First-principles data

monoclinic KNbS4 (space group C2/c); r2SCAN+rVV10; E_hull 62 meV/atom; atomization energy per atom 4.37 eV per atom; density ρ 2.76 g cm⁻³
orthorhombic Ca3PbS4 (space group Pmmm); DFT-r2SCAN; E_hull 17 meV/atom; atomization energy per atom 4.61 eV per atom; density ρ 3.92 g cm⁻³; ΔE_f with SOC -1.963 eV per atom
triclinic RbCuInBr6 (space group P1); r2SCAN+rVV10; E_hull 49 meV/atom; atomization energy per atom 2.84 eV per atom; density ρ 4.24 g cm⁻³
orthorhombic AgPtGaO4 (space group Imma); DFT-r2SCAN; E_hull 46 meV/atom; atomization energy per atom 4.29 eV per atom; density ρ 8.57 g cm⁻³; ΔE_f with SOC -1.046 eV per atom
monoclinic strontium scandate (space group C2/c); DFT-r2SCAN; E_hull 29 meV/atom; atomization energy per atom 6.65 eV per atom; density ρ 4.28 g cm⁻³; vs experimental value: SrSc2O4 (Pnma): density = 4.59 g/cm³
monoclinic CaH3SBr3 (space group Cm); r2SCAN+rVV10; E_hull 10 meV/atom; atomization energy per atom 3.10 eV per atom; density ρ 3.04 g cm⁻³
hexagonal NaHg2O2I (space group P6222); DFT-r2SCAN; E_hull 0.0 meV/atom; atomization energy per atom 2.31 eV per atom; density ρ 7.40 g cm⁻³; ΔE_f with SOC -0.828 eV per atom
C2H6Cl4STe (space group P21/c); r2SCAN+rVV10; E_hull 0.0 meV/atom; atomization energy per atom 3.30 eV per atom; density ρ 2.42 g cm⁻³; ΔE_f with SOC -0.425 eV per atom
cubic Fr2OsCl6 (space group Fm-3m); r2SCAN+rVV10; E_hull 0.0 meV/atom; density ρ 5.18 g cm⁻³
Ba2YPaO6 (space group C2/m); DFT-r2SCAN; E_hull 0.0 meV/atom; atomization energy per atom 6.81 eV per atom; density ρ 6.85 g cm⁻³; ΔE_f with SOC -3.656 eV per atom
orthorhombic BaEuSn (space group Pnma); DFT-r2SCAN; E_hull 0.0 meV/atom; atomization energy per atom 3.27 eV per atom; density ρ 5.67 g cm⁻³; ΔE_f with SOC -0.780 eV per atom
CsNaFeO3 (space group Cmcm); r2SCAN+U; E_hull 59 meV/atom; density ρ 4.71 g cm⁻³